We ran r2SCAN+rVV10 on a vertical In2Se3-oct/GeBi$_2$Te$_4$ heterostructure of monolayers (remark: unreliable, as it has next to no gap) and found that its E$_{bind}$ is 14.03 meV/Å², its interlayer separation is 3.502 angstrom and its interlayer dipole step is 0.168 eV.
When a vertical SnSe$_2$/CdPSe$_3$ heterostructure of monolayers is calculated with r2SCAN+rVV10, the E$_{bind}$ is 12.4 meV/Å², the interlayer separation is 3.55 angstrom and the interlayer dipole step is 0.0404 eV.